[DFT (r2SCAN)] Co2 In4 Sb1 Zr4 (P2/m, no. 10): volume of the conventional unit cell (11 atoms) = 224.6 Å³
[DFT-PBEsol] Co6 Hf1 Si6 Ti1 Zr1 (Fmm2, no. 42): volume of the conventional unit cell (Z = 4) = 772.2 Å³, volume per atom = 12.87 Å³
[GFN1-xTB (tight binding)] Mo3 Re1 S5 Se3 (Pm, no. 6) (remark: doubtful: it relaxed to a cell whose proportions differ from the given one's by over 8%): volume of the conventional unit cell = 222.3 Å³, number of formula units Z = 1, volume per atom = 18.53 Å³
[DFT (r2SCAN)] Be2 N5 Ti1 U2 (C2/m, no. 12): volume of the conventional unit cell = 208.2 Å³, number of formula units Z = 2, volume per atom = 10.41 Å³